First-principles data

Crystal; Space group; System; experiment; Method; Remark; Result
intermetallic BaY2Ga6; P6/mmm; (0001) slab; -; PBE; -; surface energy 0.79 J/m²
ZrTiO4; Cmm2; -; -; DD-r2SCANH with spin-orbit coupling; -; excess of the least direct gap over the band gap by DD-r2SCANH 0.33 eV
mercury tin chloride Hg2SnCl6; C2/m; -; -; r2SCAN+rVV10; -; formation energy -0.95 eV per atom
Sr4TeSe3; Pm-3m; -; -; PBEsol; -; bulk modulus 42 GPa
cesium copper antimonide Cs3Cu3Sb2; P-3m1; -; -; HSEsol; -; net magnetic moment 0.00 μB per atom
intermetallic Nb3Al5; P4/mmm; -; -; PW91; -; calculated band gap 0.00 eV
SnB2O3F2; P31m; (10-10) slab; -; band alignment in G0W0 (on r2SCAN's bands); -; "surface ionisation energy by G0W0 at the most stable face 8.26 eV; surface electron affinity by G0W0 1.00 eV"
Cs6LaSc(AsO4)4; P-3m1; -; -; HSE06; -; calculated least direct gap 5.68 eV
hollandite TiO2; I4/m; -; TiO2 (rutile, P42/mnm): formation enthalpy = -225.7 kcal/mol; PBE; -; formation energy -2.99 eV per atom
LiO4I; I41/a; two-dimensional crystal, 1-layer-thick film; -; PBE+D3(BJ); -; cleavage energy 0.38 J/m²
cesium silver vanadium oxide Cs2AgV2O7; Imm2; -; -; r2SCAN; -; formation energy -2.09 eV per atom
zirconium niobium carbide ZrNbC2; P4/mmm; -; -; r2SCAN; doubtful: it includes the strain energy of another functional's geometry; energy of mixing from ZrC and NbC in the Fm-3m structure -3.761 meV/atom